{"compound": "C4H6N8O8", "space_group": "#4", "method": "r2SCAN+rVV10", "conduction-band effective mass [m0]": 27.00}
{"compound": "burnt lime", "measured": "CaO (phase not stated): electron mass = 0.68 m_e (700 to 800 K, polaron, Hall mobility)", "method": "HSE06 with spin-orbit coupling where it matters, over all directions", "conduction-band effective mass [m0]": 0.55}
{"compound": "K4MgH6", "space_group": "P4/mnc", "method": "r²SCAN", "conduction-band effective mass [m0]": 0.53}
{"compound": "Na2PtC6N6", "space_group": "P-31m", "system": "+1.5% biaxial strain in the (0001) plane", "method": "GGA-PBEsol", "conduction-band effective mass [m0]": 2.79}
{"compound": "SnGe2SeTe2", "space_group": "P3m1", "method": "HSE", "conduction-band effective mass [m0]": 0.23}
{"compound": "Ag2AuGaF6", "space_group": "#12", "method": "HSE12s", "conduction-band effective mass [m0]": 0.84}
{"compound": "Sr3Te2O9", "space_group": "P63/mmc", "method": "r²SCAN", "conduction-band effective mass [m0]": 0.45}
{"compound": "CrMoSiO6", "space_group": "#102", "method": "r2SCAN+U", "conduction-band effective mass [m0]": 2.50}